Calculated properties

Cr8Mn3NiS16 (R3m, #160) by r²SCAN -> average Ni Bader charge 0.83 e, average Mn Bader charge 1.25 e, average Cr Bader charge 1.42 e, average S Bader charge -1.00 e
MnRu5Al6 (Cmmm) by r²SCAN -> average Mn Bader charge 0.08 e, average Ru Bader charge -2.37 e, average Al Bader charge 1.96 e
TlNiCo3O8 (C2/m) by r²SCAN+U -> average Tl Bader charge 1.62 e, average Ni Bader charge 1.48 e, average Co Bader charge 1.55 e, average O Bader charge -0.97 e
CuGeLa2N (P21/m, #11) by r²SCAN -> average La Bader charge 1.63 e, average Cu Bader charge -0.20 e, average Ge Bader charge -1.37 e, average N Bader charge -1.68 e
GaIrRhSc (Pmmm, #47) by r²SCAN -> average Sc Bader charge 1.60 e, average Rh Bader charge -0.82 e, average Ir Bader charge -1.24 e, average Ga Bader charge 0.46 e
AgCa2Ge4Zn3 (P-4m2, #115) by r²SCAN -> average Ca Bader charge 1.42 e, average Ag Bader charge -0.34 e, average Zn Bader charge 0.04 e, average Ge Bader charge -0.65 e
BaPb2Cl6 (P-31m) by r²SCAN+rVV10 -> average Ba Bader charge 1.64 e, average Pb Bader charge 1.35 e, average Cl Bader charge -0.72 e
In2Ni3Sn (P6/mmm, #191) by r²SCAN -> average Ni Bader charge -0.36 e, average In Bader charge 0.33 e, average Sn Bader charge 0.42 e
Rb3LiTh2Te6 (C2/m) by r²SCAN+rVV10 -> average Rb Bader charge 0.78 e, average Li Bader charge 0.92 e, average Th Bader charge 2.08 e, average Te Bader charge -1.24 e
iron aluminate (Imma, #74) by r²SCAN+U -> average Fe Bader charge 1.44 e, average Al Bader charge 2.57 e, average O Bader charge -1.65 e
F5Fr2Tl3 (C2/m, #12) by r²SCAN -> average Fr Bader charge 0.91 e, average Tl Bader charge 0.81 e, average F Bader charge -0.85 e
Ag2Ga8Pd (C2/m, #12) by r²SCAN -> average Pd Bader charge -0.87 e, average Ag Bader charge -0.25 e, average Ga Bader charge 0.17 e
Pd3AgS (Pma2) by r²SCAN -> average Pd Bader charge 0.08 e, average Ag Bader charge 0.18 e, average S Bader charge -0.41 e
Cu5Au4 (P-1) by r²SCAN -> average Cu Bader charge 0.28 e, average Au Bader charge -0.34 e
HfRuTa2 (Immm, #71) by r²SCAN -> average Hf Bader charge 1.34 e, average Ta Bader charge 0.15 e, average Ru Bader charge -1.64 e
Au2InLu2 (P4/mbm, #127) by r²SCAN -> average Lu Bader charge 1.72 e, average Au Bader charge -1.59 e, average In Bader charge -0.26 e
Ni8ZnP2 (P-1) by r²SCAN -> average Ni Bader charge 0.04 e, average Zn Bader charge 0.31 e, average P Bader charge -0.31 e
LiNaSbTl (F-43m, #216) by r²SCAN -> average Na Bader charge 0.80 e, average Li Bader charge 0.88 e, average Tl Bader charge -0.14 e, average Sb Bader charge -1.55 e
Ga2PdPt9 (P4/mmm, #123) by r²SCAN -> average Pd Bader charge 0.18 e, average Pt Bader charge -0.25 e, average Ga Bader charge 1.03 e
Ba2PtSi3 (Fmmm, #69) by r²SCAN -> average Ba Bader charge 1.26 e, average Pt Bader charge -1.51 e, average Si Bader charge -0.34 e
CuMg14Nb (P-6m2, #187) by r²SCAN -> average Mg Bader charge 0.65 e, average Nb Bader charge -6.53 e, average Cu Bader charge -2.54 e
Ag2Pd2Y3 (Cmmm, #65) by r²SCAN -> average Y Bader charge 1.65 e, average Pd Bader charge -1.19 e, average Ag Bader charge -1.29 e
2H-lead iodide by r²SCAN+rVV10 -> average Pb Bader charge 1.00 e, average I Bader charge -0.50 e
Cs3F2H (P-3m1, #164) by r²SCAN+rVV10 -> average Cs Bader charge 0.85 e, average H Bader charge -0.76 e, average F Bader charge -0.89 e